Computed values

zircon-type TmVO$_{4}$
functional: DFT (r2SCAN)
energy separation between the two highest valence bands: 0.09 eV

NaLi$_{2}$PaS$_{4}$ (P2/m)
functional: DFT (r2SCAN)
energy separation between the two highest valence bands: 0.17 eV

SrCaZnN$_{2}$ (I4mm)
functional: DFT (r2SCAN)
energy separation between the two highest valence bands: 0.00 eV

C$_{11}$H$_{16}$O$_{5}$ (P-1)
functional: r2SCAN+rVV10
energy separation between the two highest valence bands: 0.07 eV

VAtO$_{5}$ (Cc)
functional: r2SCAN+rVV10
energy separation between the two highest valence bands: 0.01 eV

BaSn$_{2}$O$_{3}$ (Pnna)
functional: DFT (r2SCAN)
energy separation between the two highest valence bands: 0.49 eV

GaAlO$_{3}$ (Pna2$_{1}$)
functional: DFT (r2SCAN)
energy separation between the two highest valence bands: 0.00 eV

TlPrP$_{2}$S$_{7}$ (P2$_{1}$/c)
functional: r2SCAN+rVV10
energy separation between the two highest valence bands: 0.07 eV

KScSe4 (P4/nbm)
functional: r2SCAN+rVV10
energy separation between the two highest valence bands: 0.87 eV

Lu2SnAt2 (R-3m)
functional: r2SCAN+rVV10
energy separation between the two highest valence bands: 0.00 eV

Cs$_{2}$SrHgCl$_{6}$ (Fm-3m)
functional: r2SCAN+rVV10
energy separation between the two highest valence bands: 0.00 eV

Lu2Se3 (Fddd)
functional: r2SCAN+rVV10
energy separation between the two highest valence bands: 0.00 eV

C$_{7}$H$_{6}$BNO$_{3}$ (P2$_{1}$/c)
functional: r2SCAN+rVV10
energy separation between the two highest valence bands: 0.00 eV

NaBaScSi$_{2}$O$_{7}$ (P2$_{1}$/m)
functional: DFT (r2SCAN)
energy separation between the two highest valence bands: 0.01 eV

K5NaO2Cl2 (Amm2)
functional: r2SCAN+rVV10
energy separation between the two highest valence bands: 0.00 eV

NaPF$_{6}$·H$_{2}$O (Pnna)
functional: DFT (r2SCAN)
energy separation between the two highest valence bands: 0.00 eV